Hf₃Zr₆Pb₂C₆ (P3̄1m, trigonal) by r²SCAN → volume of the conventional unit cell 290.4 Å³, number of atoms in the cell 17
ErPdCu₄ (F4̄3m, cubic) by r²SCAN → volume of the conventional unit cell (Z = 4) 338.4 Å³
LuNbO4 (P21) by MACE-MPA-0 (machine-learned potential) → volume of the conventional unit cell 144.1 Å³, number of formula units Z 2, volume per atom 12.00 Å³
ordered BaTi₀.₅Zr₀.₅O₃ (P4/mmm, tetragonal) by MACE-MPA-0 (machine-learned potential) → volume of the conventional unit cell (10 atoms) 143.1 Å³
MgMo2CH4 (R-3m) by r²SCAN → volume of the conventional unit cell (hexagonal axes, 24 atoms) 201.1 Å³
ScTaO4 (P-4m2) by LDA → volume of the conventional unit cell (Z = 1) 60.87 Å³
Ca₂InBi₅ (I4/mmm, tetragonal) by PET-OMat-S (machine-learned potential) → volume of the conventional unit cell (Z = 2) 491.1 Å³
MgZn₃STe₃ (Amm2, orthorhombic) by optPBE-vdW → volume of the conventional unit cell 457.1 Å³, number of formula units Z 2
Ca₃Mg₂Au₂P₄ (P3̄m1, trigonal) by r²SCAN → volume of the conventional unit cell 233.2 Å³, number of formula units Z 1
BeCdHg₂Te₄ (I4̄, tetragonal) by HSE06 → volume of the conventional unit cell (16 atoms) 503.7 Å³, volume per atom 31.48 Å³
Lu₂TaO₄(AsO₄) (P2/c, monoclinic) by r²SCAN → volume of the conventional unit cell 280.6 Å³, number of formula units Z 2
LaRh₃Al₂ (P6/mmm, hexagonal) by r²SCAN → volume of the conventional unit cell (Z = 1) 104.5 Å³